Within r2SCAN meta-GGA, V<sub>2</sub>Ru<sub>5</sub>SiB<sub>2</sub> [P4/mbm] is found to have an energy above the ground-state hull of 0.0 meV atom⁻¹, an atomization energy per atom of 6.32 eV atom⁻¹, a DOS(E<sub>F</sub>) of 0.33 per eV per atom, an unrenormalised electronic heat capacity coefficient of 7.8 mJ/(mol K²) and a ρ of 9.21 g cm⁻³.
Within r2SCAN meta-GGA, EuRhIr [Imma] is found to have an energy above the ground-state hull of 0.0 meV atom⁻¹, an atomization energy per atom of 5.47 eV atom⁻¹, a DOS(E<sub>F</sub>) of 1.57 per eV per atom, an unrenormalised electronic heat capacity coefficient of 11.07 mJ/(mol K²), a ρ of 13.52 g cm⁻³ and a formation enthalpy with spin-orbit coupling of -0.571 eV atom⁻¹.
PaPuGa<sub>6</sub> [P-6m2] was studied in r2SCAN meta-GGA, where its energy above the ground-state hull equals 0.0 meV atom⁻¹, its atomization energy per atom equals 3.77 eV atom⁻¹, its DOS(E<sub>F</sub>) equals 0.56 per eV per atom, its unrenormalised electronic heat capacity coefficient equals 10.56 mJ/(mol K²), its ρ equals 9.61 g cm⁻³ and its formation enthalpy with spin-orbit coupling equals -0.439 eV atom⁻¹.
Within r2SCAN meta-GGA, PdAuAl<sub>4</sub> [P4/mmm] is found to have an energy above the ground-state hull of 12 meV atom⁻¹, an atomization energy per atom of 4.21 eV atom⁻¹, a DOS(E<sub>F</sub>) of 0.35 per eV per atom, an unrenormalised electronic heat capacity coefficient of 4.92 mJ/(mol K²), a ρ of 6.45 g cm⁻³ and a formation enthalpy with spin-orbit coupling of -0.587 eV atom⁻¹.
Within r2SCAN meta-GGA, Heusler Ni<sub>2</sub>TaAl is found to have an energy above the ground-state hull of 13 meV atom⁻¹, an atomization energy per atom of 5.69 eV atom⁻¹, a DOS(E<sub>F</sub>) of 0.51 per eV per atom, an unrenormalised electronic heat capacity coefficient of 4.80 mJ/(mol K²), a ρ of 10.34 g cm⁻³ and a formation enthalpy with spin-orbit coupling of -0.474 eV atom⁻¹. Measurements on Ni2TaAl (Fm-3m) find a Sommerfeld coefficient of 10.008 mJ/(mol K²) (Heusler).
Within r2SCAN+rVV10, Ba<sub>3</sub>Te<sub>2</sub>Br [C2/m] is found to have an energy above the ground-state hull of 6 meV atom⁻¹, an atomization energy per atom of 4.25 eV atom⁻¹, a DOS(E<sub>F</sub>) of 0.35 per eV per atom, an unrenormalised electronic heat capacity coefficient of 4.92 mJ/(mol K²), a ρ of 5.11 g cm⁻³ and a formation enthalpy with spin-orbit coupling of -2.048 eV atom⁻¹.
Within r2SCAN meta-GGA, CaLa<sub>2</sub>MgFe [P4/mmm] is found to have an energy above the ground-state hull of 224 meV atom⁻¹, an atomization energy per atom of 3.10 eV atom⁻¹, a DOS(E<sub>F</sub>) of 0.63 per eV per atom, an unrenormalised electronic heat capacity coefficient of 7.35 mJ/(mol K²) and a ρ of 4.24 g cm⁻³.
Ba<sub>3</sub>PdTe<sub>2</sub>O<sub>9</sub> [P-3m1] was studied in r2SCAN meta-GGA, where its energy above the ground-state hull equals 94 meV atom⁻¹, its atomization energy per atom equals 4.61 eV atom⁻¹, its DOS(E<sub>F</sub>) equals 0.03 per eV per atom, its unrenormalised electronic heat capacity coefficient equals 1.1 mJ/(mol K²), its ρ equals 6.86 g cm⁻³ and its formation enthalpy with spin-orbit coupling equals -1.910 eV atom⁻¹.